First-principles data

formula	symmetry	functional	remark	mixing energy relative to ScPd and LiPd in the Pm$\bar{3}$m structure [meV per atom]
tetragonal LiPd$_{2}$Sc	P4/mmm	PET-OMAD-S (machine-learned potential)	doubtful: the cell and its end members may not have kept one structure	-85.85